DFT (r2SCAN) predicts that ZnPd5Sc3 (space group P63/mcm) has an interband ε2 (0.5 eV) of 93, an interband ε2 (0.75 eV) of 49, an interband ε2 (1 eV) of 27, an interband ε2 (1.25 eV) of 15, an interband ε2 (1.5 eV) of 11 and an interband ε2 (2 eV) of 11. r2SCAN+rVV10 predicts that PdS2O5 (space group Cmcm) has an energy above hull of 93 meV/atom, a cohesive energy of 4.08 eV/atom and a density of 3.67 g/cm³. r2SCAN+rVV10 shifted to the HSE06 gap gives RaSr2Bi2 (space group P-3m1) a refractive index at long wavelengths of 2.88, an electronic permittivity of 8.28, a refractive index at 589 nm of 3.98, a birefringence at long wavelengths of 0.073, a birefringence at 589 nm of 0.680 and an onset of direct absorption at 1 per μm of 1.53 eV. DFT (r2SCAN) predicts that Cd4Pt2Ba (space group P42/mnm) has a unscreened plasma energy of free electrons of 4.79 eV, a least unscreened plasma energy over polarisations of 4.36 eV, a lowest plasmon of 7.89 eV, a plasmonic quality −ε1/ε2 at 633 nm of 0.54, a sunlight absorbed by an opaque piece of 39 % and a daylight through a 10 nm film of 33 %. DFT (PBEsol) gives AlRuMo (space group I4mm) an elastic Debye temperature of 516.2 K. the Boltzmann equation for a metal (on r2SCAN's electron-phonon coupling, with PBEsol's spin-orbit correction) gives RuW3Ta4 (space group Pmmm) a mean free path of electrons at 300 K in r2SCAN, with any correction for spin-orbit coupling of 17.1 nm, a phonon-limited resistivity at 300 K in r2SCAN, with any correction for spin-orbit coupling of 7.94 μΩ cm, a resistivity at 300 K of a square wire 8 nm wide in r2SCAN, with any correction for spin-orbit coupling of 20.2 μΩ cm, a Drude lifetime of the electrons at 300 K in r2SCAN, with any correction for spin-orbit coupling of 21.0 fs, a ratio of the highest to the lowest resistivity by direction of 1.29 and a phonon-limited resistivity at 300 K along the best direction of 6.96 μΩ cm. DFT (r2SCAN) predicts that CuInSnTe4 (space group I-4) has a hole mass (harmonic mean over directions) of 0.190 m_e. DFT (r2SCAN) gives the (0001) surface of Ni2PtGa3 (space group P6/mmm) (no spin) a surface energy of 1.41 J/m2.